Calculated properties

When Se in No. 152 is calculated with PET-OMat-S+D3(BJ) (machine-learned potential), the volume of the conventional unit cell is 75.88 Å³, the number of atoms in the cell is 3 and the volume per atom is 25.29 Å³. We ran PET-OMat-S (machine-learned potential) on CdAl2GeN4 in No. 121 and found that its volume of the unit cell is 191.9 Å³, its number of formula units Z is 2 and its volume per atom is 12.00 Å³. When Hf3Zr3GeSi2 in No. 189 is calculated with r²SCAN, the unit cell volume is 176.1 Å³ and the number of atoms in the cell is 9. When Y3PS2 in P-3m1 is calculated with optPBE-vdW, the unit-cell volume is 131.6 Å³ and the number of formula units Z is 1. We ran PET-MAD-S 1.6 (machine-learned potential) on YAu4Ag2 in No. 139 and found that its unit cell volume (Z = 2) is 272.9 Å³. When FeSb2 in No. 58 is calculated with MACE-MPA-0 (machine-learned potential), the cell volume (6 atoms) is 121.1 Å³. When AuNaTe4 in No. 13 is calculated with PET-MAD-S 1.6 (machine-learned potential) (remark: doubtful: it relaxed to a cell whose proportions differ from the given one's by over 8%), the unit cell volume is 403.8 Å³, the number of atoms in the cell is 12 and the volume per atom is 33.65 Å³. We ran r²SCAN+rVV10 on RbF2 in No. 12 and found that its cell volume is 214.6 Å³ and its number of formula units Z is 4. We ran vdW-DF3-opt2 on RbCsO6 in Cmmm and found that its unit cell volume is 307.2 Å³ and its number of formula units Z is 2. When Cr2Ti2HfZrN6 in No. 5 is calculated with PBE, the volume of the unit cell (24 atoms) is 246.0 Å³. We ran r²SCAN+rVV10 on CsSi in I41/acd and found that its unit-cell volume is 2337 Å³ and its number of formula units Z is 32. When La5Ni5Zn2 in No. 12 is calculated with r²SCAN, the unit cell volume (24 atoms) is 522.0 Å³ and the volume per atom is 21.75 Å³. We ran r²SCAN+rVV10 on AgTaSb2S6 in No. 2 and found that its unit cell volume is 470.2 Å³ and its number of atoms in the cell is 20. When SrCaRhGa in No. 160 is calculated with PET-OMAD-S (machine-learned potential), the unit-cell volume (hexagonal axes, 12 atoms) is 359.3 Å³. When Zr5TiNbBi in No. 38 is calculated with r²SCAN+SOC, the unit cell volume is 350.4 Å³ and the number of formula units Z is 2. We ran AM05 on Ti2GeSi in No. 38 and found that its cell volume is 134.5 Å³ and its number of formula units Z is 2. When TiWCoRu5Al4 in No. 25 is calculated with r²SCAN, the volume of the conventional unit cell is 162.5 Å³, the number of atoms in the cell is 12 and the volume per atom is 13.54 Å³. We ran PET-OMAD-S (machine-learned potential) on Ca2Cu5Al2 in No. 123 and found that its unit cell volume (Z = 1) is 152.2 Å³. When NdAu2Ge2 in No. 139 is calculated with rSCAN, the cell volume (Z = 2) is 206.8 Å³. We ran HSE06 on SrAg2Te2 in No. 164 and found that its conventional cell volume is 148.1 Å³ and its number of formula units Z is 1. We ran r²SCAN on CuMgOF2 in No. 58 and found that its volume of the unit cell (20 atoms) is 227.8 Å³. We ran PBEsol on LaBi3 in No. 139 and found that its conventional cell volume (Z = 2) is 242.4 Å³. We ran PET-OMAD-S (machine-learned potential) on K3NbS4 in No. 217 and found that its volume of the unit cell (Z = 2) is 450.8 Å³. We ran r²SCAN on Ta3W6Mo in No. 11 and found that its unit-cell volume is 327.8 Å³, its number of atoms in the cell is 20 and its volume per atom is 16.39 Å³.